DFT results

Compound; Space group; Method; Result
NbWPt2; Pmmm; SevenNet-0 (machine-learned potential); "volume of the unit cell 63.62 Å³; number of formula units Z 1"
CsRbLi4Cl6; C2/m; GGA-PBE; "volume of the unit cell 587.2 Å³; number of atoms in the cell 24; volume per atom 24.47 Å³"
Pd2Ag3LiH4; Amm2; GGA-PBE; "volume of the unit cell 228.3 Å³; number of formula units Z 2"
rock-salt NbC; Fm-3m; SCAN; "volume of the unit cell 89.55 Å³; number of atoms in the cell 8"
MgCd3Se2S2; Cmm2; WC; "volume of the unit cell 418.4 Å³; number of formula units Z 2"
Zn2SrSiAs; I4mm; r2SCAN+rVV10; "volume of the unit cell (Z = 2) 200.1 Å³; volume per atom 20.01 Å³"
ZnO; I4/m; GGA-PBEsol; volume of the unit cell (16 atoms) 223.8 Å³
Al2NiPt; P4/mmm; mBEEF; volume of the unit cell (4 atoms) 51.21 Å³